| formula | theory | remark | result |
|---|---|---|---|
| IrSn2 on GaAs(001) | r2SCAN with HSE06 band edges | this method failed its lab check | E_c − E_F at the interface 0.78 eV; E_F − E_v at the interface 0.45 eV |
| cubic LuPd(110)/SiO2(100) [P4_12_12] contact | r2SCAN+rVV10 with HSE06 band edges | this method failed a lab check: a barrier's change between two metals on one substrate | E_c − E_F at the interface 2.57 eV; E_F − E_v at the interface 4.98 eV |
| CdTe(001)–LaIr5 interface | r2SCAN with HSE06 band edges | this method failed its lab check | E_c − E_F at the interface 0.17 eV; E_F − E_v at the interface 1.07 eV |
| Si(111)–Ca5Si3 interface, with segregated Al | r2SCAN with HSE06 band edges | this method failed its lab check | E_c − E_F at the interface 0.64 eV; E_F − E_v at the interface 0.48 eV |
| AlN(000-1)–CaGe2 interface | r2SCAN with HSE06 band edges | this method failed its lab check | E_c − E_F at the interface 1.53 eV; E_F − E_v at the interface 4.08 eV |
| Ag3In on AlGaN2(000-1) | r2SCAN with HSE06 band edges | this method failed its lab check | E_c − E_F at the interface 2.84 eV; E_F − E_v at the interface 1.34 eV |
| amorphous Si0.6Hf0.4O1.71N0.19 on Si3Ge | r2SCAN with hybrid band edges | a learned potential made the glass; this method failed its lab check | conduction band offset (Si0.6Hf0.4O1.71N0.19 relative to Si3Ge) 2.358 eV; valence band offset (hole barrier) 3.893 eV |
| amorphous Ta0.6Ti0.4O2.3 on InGaAs2 | r2SCAN with hybrid band edges | a learned potential made the glass; this method failed its lab check | conduction band offset (Ta0.6Ti0.4O2.3 relative to InGaAs2) 1.822 eV; valence band offset (hole barrier) 2.96 eV |
| hexagonal WB2(0001)/rhombohedral NiBr2(0001) contact | r2SCAN+rVV10 with HSE06 band edges | this method failed a lab check: a barrier's change between two metals on one substrate | E_c − E_F at the interface 1.02 eV; E_F − E_v at the interface 2.27 eV |
| Ge(111)–LaPd5 interface | r2SCAN with HSE06 band edges | this method failed its lab check | E_c − E_F at the interface 0.64 eV; E_F − E_v at the interface 0.02 eV |
| TiSi2 on InAlP2(110) | r2SCAN with HSE06 band edges | this method failed a lab check: a barrier's change between two contacts on one III–V crystal; this method failed a lab check: a barrier's change between two nitrides or other such compounds on Si or Ge | E_c − E_F at the interface 0.961 eV; E_F − E_v at the interface 1.27 eV |
| Fd-3m LiZn(100) on P63/mmc MgMoN2(10-12) | r2SCAN+rVV10 with HSE06 band edges | this method failed a lab check: a barrier's change between two metals on one substrate | E_c − E_F at the interface 1.18 eV; E_F − E_v at the interface 0.0956 eV |